GaIn3P4 (#215) by GGA-PBEsol -> unit cell volume 191.8 Å³, number of atoms in the cell 8, volume per atom 23.98 Å³